[r2SCAN with HSE06 band edges] Bi6HfO8(PO4)2 (C2), interstitial Hf (remark: further charges may be stable): unpaired-spin count for q = +5 = 1, unpaired-spin count for q = +4 = 0.00, unpaired-spin count for q = +2 = 0.00, unpaired-spin count for q = +1 = 1, unpaired-spin count for q = 0 = 0.00
[r2SCAN with HSE06 band edges] yttrium fluoride (YF3) (No. 176), H_i defect: unpaired-spin count for q = +1 = 0.00, unpaired-spin count for q = 0 = 1, unpaired-spin count for q = -1 = 0.00
[r2SCAN with HSE06 band edges] Cu6SnWSe8 (No. 216), Sn_W defect (remark: further charges may be stable): unpaired-spin count for q = 0 = 2, unpaired-spin count for q = -1 = 1, unpaired-spin count for q = -2 = 0.00
[r2SCAN with HSE06 band edges] two-layer pseudowollastonite (calcium metasilicate), C_O defect, site (0.11, 0.31, 0.75), multiplicity 8, Wyckoff letter f (remark: further charges may be stable): unpaired-spin count for q = -2 = 0.00
[r2SCAN with HSE06 band edges] kyanite-type Al2GeO5, Al_Ge defect, 2i site at (0.31, 0.29, 0.67) (remark: further charges may be stable): unpaired-spin count for q = 0 = 1, unpaired-spin count for q = -1 = 0.00
[r2SCAN with HSE06 band edges] Ag2MgGeO4 (I-4), Ag vacancy, site 2c at 0 0.5 0.25 (remark: further charges may be stable): unpaired-spin count for q = 0 = 1, unpaired-spin count for q = -1 = 0.00
[r2SCAN with HSE06 band edges] CuMg2GaS4 (No. 121), Vac_S defect: unpaired-spin count for q = +2 = 0.00, unpaired-spin count for q = 0 = 0.00, unpaired-spin count for q = -1 = 1
[r2SCAN with HSE06 band edges] T-yttrium niobate, Vac_Nb defect: unpaired-spin count for q = -3 = 0.00, unpaired-spin count for q = -5 = 0.00
[r2SCAN+rVV10 with HSE06 band edges] Ca8AsP3I4 (R-3m), I vacancy, site 9d at 0.5 0 0.5: unpaired-spin count for q = +1 = 0.00, unpaired-spin count for q = 0 = 1
[r2SCAN with HSE06 band edges] silver gallium sulfide (AgGaS2) (No. 33), S_Ga defect: unpaired-spin count for q = +1 = 0.00, unpaired-spin count for q = 0 = 1, unpaired-spin count for q = -1 = 0.00, unpaired-spin count for q = -2 = 1, unpaired-spin count for q = -3 = 0.00
[r2SCAN+rVV10 with HSE06 band edges] magnesium thioaluminate (MgAl2S4) (No. 166), Mg_Al defect (remark: further charges may be stable): unpaired-spin count for q = 0 = 1, unpaired-spin count for q = -1 = 0.00
[r2SCAN with HSE06 band edges] Y3Cu3Sb4 (No. 220), vanadium-for-Cu substitution: unpaired-spin count for q = 0 = 4, unpaired-spin count for q = -1 = 5
[r2SCAN with HSE06 band edges] NZP-type BaZr4(PO4)6, Vac_O defect, site (-0.02, 0.18, 0.8), multiplicity 18, Wyckoff letter f: unpaired-spin count for q = +2 = 0.00, unpaired-spin count for q = 0 = 0.00, unpaired-spin count for q = -1 = 1
[r2SCAN with HSE06 band edges] B-tantalum pentoxide, Cr_i defect: unpaired-spin count for q = +6 = 0.00, unpaired-spin count for q = +5 = 1, unpaired-spin count for q = +4 = 2, unpaired-spin count for q = +3 = 3, unpaired-spin count for q = +2 = 2, unpaired-spin count for q = +1 = 1
[r2SCAN with HSE06 band edges] Cu2Ga2SeS3 (C2), S vacancy, site 4c at 0.25 0.24 0.25 (remark: further charges may be stable): unpaired-spin count for q = 0 = 0.00, unpaired-spin count for q = -1 = 1, unpaired-spin count for q = -2 = 0.00
[r2SCAN with HSE06 band edges] Mg3Nb2O8 (No. 64), Nb_i defect: unpaired-spin count for q = -1 = 0.00, unpaired-spin count for q = -2 = 1, unpaired-spin count for q = -3 = 0.00